| Crystal | Symmetry | Theory | Heat capacity at constant pressure at 300 K by a learned potential [J/(mol K)] |
|---|---|---|---|
| monoclinic Ba(OH)2·H2O | Pm | PET-MAD, quasi-harmonic to first order, at constant pressure (on a structure that the potential relaxed and DFT didn't) | 116.8 |
| triclinic DyB3O6 (dysprosium metaborate) | P1 | a learned potential, quasi-harmonic to first order, at constant pressure, on a structure that the potential relaxed and DFT didn't | 139 |